First-principles data

According to r2SCAN with HSE06 band edges, a Ge_{Li} center in LiGeBO₄ (I4̄) (in the growth that favours it most) (remark: further charges may be stable) has a formation energy with Fermi level at valence band top (charge +3) of -5.52 eV, a formation energy with Fermi level at valence band top (charge +2) of -3.25 eV, a formation energy with Fermi level at valence band top (charge +1) of -1.04 eV, a formation energy with Fermi level at valence band top (charge 0) of 4.39 eV and a formation energy with Fermi level at valence band top (charge -1) of 8.55 eV.

According to r2SCAN with HSE06 band edges, a Hᵢ center in SbO(AsO₄) (P2₁2₁2₁) (in the growth that favours it most) (remark: further charges may be stable) has a formation energy with Fermi level at valence band top (charge +1) of -2.46 eV.

At the r2SCAN+rVV10 with HSE06 band edges level, a Sn_{In} center in silver cadmium indium selenide AgCdInSe₃ (Cm) (in the growth that favours it most) shows a formation energy with Fermi level at valence band top (charge +1) of -0.07 eV, a formation energy with Fermi level at valence band top (charge 0) of 0.66 eV and a formation energy with Fermi level at valence band top (charge -1) of 1.93 eV.

According to r2SCAN with HSE06 band edges, a B_{Ga} center in iron trigallide (P4₂/mnm) (site 4c at 0 0.5 0, in the growth that favours it most) has a formation energy with Fermi level at valence band top (charge 0) of 1.60 eV.

According to r2SCAN with HSE06 band edges, a v_{O} center in bodieite (Bi₂(SO₄)(TeO₃)₂) (site 8f at 0.08 0.01 0.3, in the growth that favours it most) (remark: further charges may be stable; From another starting structure this defect rearranged the whole cell, so a lower form exists, its energies are upper limits, and its levels may be wrong) has a formation energy with Fermi level at valence band top (charge +2) of -3.06 eV, a formation energy with Fermi level at valence band top (charge +1) of -0.63 eV and a formation energy with Fermi level at valence band top (charge 0) of 1.05 eV.

At the r2SCAN with HSE06 band edges level, a Hᵢ center in calcium ethanedioate (Pmna) (in the growth that favours it most) shows a formation energy with Fermi level at valence band top (charge +1) of -1.27 eV, a formation energy with Fermi level at valence band top (charge 0) of 1.86 eV and a formation energy with Fermi level at valence band top (charge -1) of 5.17 eV.

According to r2SCAN with HSE06 band edges, a F_{Se} center in Mg₂Zn₃SeS₄ (I4̄m2) (in the growth that favours it most) has a formation energy with Fermi level at valence band top (charge +1) of -0.64 eV, a formation energy with Fermi level at valence band top (charge 0) of 1.92 eV and a formation energy with Fermi level at valence band top (charge -1) of 5.13 eV.

According to r2SCAN+rVV10 with HSE06 band edges, La on Sr's site in Sr3Te2S (I4/mmm) (site 4e at 0 0 0.34, in the growth that favours it most) (remark: further charges may be stable) has a formation energy with Fermi level at valence band top (charge +1) of -1.68 eV and a formation energy with Fermi level at valence band top (charge 0) of 0.80 eV.

At the r2SCAN with HSE06 band edges level, O on F's site in PtF4 (Fdd2) (site 16b at 0.12 0.09 0.26, in the growth that favours it most) shows a formation energy with Fermi level at valence band top (charge +1) of 0.36 eV, a formation energy with Fermi level at valence band top (charge 0) of 0.86 eV and a formation energy with Fermi level at valence band top (charge -1) of 3.58 eV.

At the r2SCAN with HSE06 band edges level, a v_{P} center in ZnGeAsP (Cc) (in the growth that favours it most) shows a formation energy with Fermi level at valence band top (charge +1) of 1.28 eV, a formation energy with Fermi level at valence band top (charge 0) of 1.80 eV, a formation energy with Fermi level at valence band top (charge -1) of 2.62 eV, a formation energy with Fermi level at valence band top (charge -2) of 4.27 eV and a formation energy with Fermi level at valence band top (charge -3) of 5.57 eV.

According to r2SCAN with HSE06 band edges, N on Se's site in Zn2SeS (P3m1) (in the growth that favours it most) has a formation energy with Fermi level at valence band top (charge +1) of 3.25 eV, a formation energy with Fermi level at valence band top (charge 0) of 2.62 eV and a formation energy with Fermi level at valence band top (charge -1) of 2.75 eV.

At the r2SCAN+rVV10 with HSE06 band edges level, a Mg_{Bi} center in bismuth(III) telluride (C2/m) (site 4i at 0.23 0 0.69, in the growth that favours it most) shows a formation energy with Fermi level at valence band top (charge +1) of 0.38 eV and a formation energy with Fermi level at valence band top (charge -1) of 1.21 eV.

At the r2SCAN with HSE06 band edges level, a Mg_{La} center in orthorhombic perovskite lanthanum indium oxide (in the growth that favours it most) shows a formation energy with Fermi level at valence band top (charge +1) of 2.16 eV, a formation energy with Fermi level at valence band top (charge 0) of 2.63 eV and a formation energy with Fermi level at valence band top (charge -1) of 3.40 eV.

At the r2SCAN with HSE06 band edges level, Cd vacancy in stannite Cu2CdSnSe4 (I-42m) (in the growth that favours it most) (remark: further charges may be stable) shows a formation energy with Fermi level at valence band top (charge 0) of 1.67 eV, a formation energy with Fermi level at valence band top (charge -1) of 1.71 eV and a formation energy with Fermi level at valence band top (charge -2) of 1.85 eV.

At the r2SCAN with HSE06 band edges level, K on Ba's site in Ba2MgGa2P4 (C2/m) (in the growth that favours it most) (remark: Its formation energy is below zero at every Fermi level, so either the crystal takes up this defect in bulk, or a competing phase that would limit it isn't listed) shows a formation energy with Fermi level at valence band top (charge +1) of -0.73 eV and a formation energy with Fermi level at valence band top (charge -1) of 0.42 eV.

According to r2SCAN with HSE06 band edges, a Ga_{In} center in CuAu-ordered In₀.₅Ga₀.₅P (in the growth that favours it most) has a formation energy with Fermi level at valence band top (charge 0) of -0.01 eV.